1. barium copper sulfur fluoride [No. 129], Cu vacancy: r2SCAN with HSE06 band edges (0/−1) level relative to the valence band maximum 0.12 eV, (0/−1) level's depth below the conduction band minimum 2.64 eV
2. amorphous La–Si–O (18.2 at.% La, 18.2 at.% Si and 63.6 at.% O), substitutional Zr impurity at the La site, averaged over sites: HSE06 (remark: this method failed its lab check; a learned potential made the glass) (+1/0) level relative to the valence band maximum 4.86 eV, (+1/0) level's depth below the conduction band minimum 0.98 eV, (0/−1) level relative to the valence band maximum 4.90 eV, (0/−1) level's depth below the conduction band minimum 0.93 eV, (+1/−1) level relative to the valence band maximum 4.88 eV, (+1/−1) level's depth below the conduction band minimum 0.95 eV
3. alpha-Al2O3 [R-3c], Zn on Al's site next to a vacancy of Al: HSE06 (remark: Zn_Al–v_Al(0) can rearrange into a lower defect; Zn_Al–v_Al can rearrange into a lower defect) (0/−1) level relative to the valence band maximum 1.44 eV, (0/−1) level's depth below the conduction band minimum 6.67 eV